Computed values

1. ordered Hf0.5Ti0.5Au (P4mm, #99): PET-MAD-S 1.6 (machine-learned potential) single-crystal elastic constant C44 89.51 GPa, Poisson's ratio from the Hill-averaged bulk and shear moduli 0.308, longitudinal wave speed cL in a polycrystal 3.873 km/s, polycrystalline shear wave velocity 2.041 km/s, elastic Debye temperature θD 258.6 K
2. Ti2CoAl2 (R3m): SevenNet-0 (machine-learned potential) single-crystal elastic constant C44 20.53 GPa, Poisson's ratio from the Hill-averaged bulk and shear moduli 0.453, longitudinal wave speed cL in a polycrystal 5.832 km/s, polycrystalline shear wave velocity 1.704 km/s, elastic Debye temperature θD 232.6 K
3. KZn4Sb3 (P4/mmm, #123): MACE-MPA-0 (machine-learned potential) single-crystal elastic constant C44 4.39 GPa, Poisson's ratio from the Hill-averaged bulk and shear moduli 0.415, longitudinal wave speed cL in a polycrystal 2.495 km/s, polycrystalline shear wave velocity 0.952 km/s, elastic Debye temperature θD 106.8 K
4. Na (Im-3m, #229): OFR2 (remark: from a calculation that gave no moduli) single-crystal elastic constant C44 6.6 GPa, single-crystal elastic constant C66 6.6 GPa [experiment: C44 4.19 GPa (cubic, single crystal, 299 K)]
5. ZrCuAg2 (I-4m2): PET-OMAD-S (machine-learned potential) single-crystal elastic constant C44 59.57 GPa, Poisson's ratio from the Hill-averaged bulk and shear moduli 0.408
6. MgTiGa2 (P4/mmm): PET-OMAD-S (machine-learned potential) single-crystal elastic constant C44 61.25 GPa, Poisson's ratio from the Hill-averaged bulk and shear moduli 0.233, longitudinal wave speed cL in a polycrystal 5.292 km/s, polycrystalline shear wave velocity 3.121 km/s, elastic Debye temperature θD 409.5 K
7. CeMnNiGe2 (I-4m2, #119): MACE-MPA-0 (machine-learned potential) single-crystal elastic constant C44 62.69 GPa, Poisson's ratio from the Hill-averaged bulk and shear moduli 0.247, longitudinal wave speed cL in a polycrystal 4.498 km/s, polycrystalline shear wave velocity 2.607 km/s, elastic Debye temperature θD 332.0 K
8. NaAgIn2S4 (I-4, #82): MACE-MPA-0+D3(BJ) (machine-learned potential) single-crystal elastic constant C44 18.75 GPa, Poisson's ratio from the Hill-averaged bulk and shear moduli 0.387, longitudinal wave speed cL in a polycrystal 3.841 km/s, polycrystalline shear wave velocity 1.652 km/s, elastic Debye temperature θD 189.2 K
9. ScAgS2 (R-3m, #166): DFT (PBEsol) single-crystal elastic constant C44 0.48 GPa
10. MnRu3Ge4 (R3, #146): PET-OMat-S (machine-learned potential) single-crystal elastic constant C44 53.87 GPa, Poisson's ratio from the Hill-averaged bulk and shear moduli 0.303, longitudinal wave speed cL in a polycrystal 5.039 km/s, polycrystalline shear wave velocity 2.679 km/s, elastic Debye temperature θD 365.8 K
11. H6SeSBr2 (R3m, #160): HSE06+D3 single-crystal elastic constant C44 10.35 GPa, excess enthalpy over a mechanical mixture of R3m H3SBr and R3m H3SeBr 0.595 meV/atom, Poisson's ratio from the Hill-averaged bulk and shear moduli 0.265
12. KCd2Hg2As3 (R-3m, #166): MACE-MPA-0 (machine-learned potential) single-crystal elastic constant C44 8.59 GPa, Poisson's ratio from the Hill-averaged bulk and shear moduli 0.290, longitudinal wave speed cL in a polycrystal 2.446 km/s, polycrystalline shear wave velocity 1.329 km/s, elastic Debye temperature θD 145.7 K
13. LiAlC (F-43m, #216): DFT (PBEsol) single-crystal elastic constant C44 120.6 GPa, Poisson's ratio from the Hill-averaged bulk and shear moduli 0.112, longitudinal wave speed cL in a polycrystal 11.10 km/s, polycrystalline shear wave velocity 7.336 km/s, elastic Debye temperature θD 1119 K
14. TiRu3 (P63/mmc, #194): MACE-MPA-0 (machine-learned potential) single-crystal elastic constant C44 59.31 GPa, Poisson's ratio from the Hill-averaged bulk and shear moduli 0.377, longitudinal wave speed cL in a polycrystal 5.680 km/s, polycrystalline shear wave velocity 2.526 km/s, elastic Debye temperature θD 350.5 K
15. SnPbSi6 (P-42m, #111): GFN1-xTB (tight binding) single-crystal elastic constant C44 33.16 GPa, Poisson's ratio from the Hill-averaged bulk and shear moduli 0.326, longitudinal wave speed cL in a polycrystal 5.212 km/s, polycrystalline shear wave velocity 2.650 km/s, elastic Debye temperature θD 301.7 K
16. TiNiGa (I4mm, #107): MACE-MPA-0 (machine-learned potential) single-crystal elastic constant C44 86.57 GPa, Poisson's ratio from the Hill-averaged bulk and shear moduli 0.334, longitudinal wave speed cL in a polycrystal 5.459 km/s, polycrystalline shear wave velocity 2.727 km/s, elastic Debye temperature θD 378.2 K